DFT results

Crystal & Symmetry & Functional & Result \\
\hline
tetragonal Zn$_{4}$CdSTe$_{4}$ & I$\bar{4}$ & Stillinger-Weber (force field) & unit-cell volume 550.5 Å³; number of atoms in the cell 20; volume per atom 27.52 Å³ \\
SnTiN2 & R-3m & LDA & cell volume V (hexagonal axes) 141.6 Å³; number of atoms in the cell 12 \\
TmBiCl6 & C2 & r2SCAN+rVV10 & volume of the unit cell 476.6 Å³; number of formula units Z 2 \\
orthorhombic BeZnSe$_{2}$ & Pmc2$_{1}$ & r2SCAN+rVV10 & cell volume V (Z = 2) 157.0 Å³ \\
Zr2PtAl3 & Cmmm & HSE06 & volume of the unit cell 210.1 Å³; number of formula units Z 2; volume per atom 17.51 Å³ \\
Pb3SnTe4 & R-3m & r2SCAN+rVV10 & cell volume V (hexagonal axes) 805.9 Å³; number of formula units Z 3 \\
orthorhombic NpThLiO$_{6}$ & Pbcn & r2SCAN & unit cell volume 467.6 Å³; number of atoms in the cell 36; volume per atom 12.99 Å³ \\
orthorhombic InAgCs$_{4}$H$_{8}$ & Cmmm & PBE & cell volume V 772.4 Å³; number of formula units Z 2 \\